DFT results

## Sr7Mg5Cd12As16 (space group Cm, #8), element: Mg
a learned potential, harmonic, at constant volume, without any electrons' part, on a structure that the potential relaxed and DFT didn't results
harmonic heat capacity at 298 K by a learned potential: 956 J/(mol K)

## Zn4HfN4 (space group C2/m, #12)
PET-OMat, harmonic, at constant volume, on a structure that the potential relaxed and DFT didn't results
harmonic heat capacity at 298 K by a learned potential: 183.6 J/(mol K)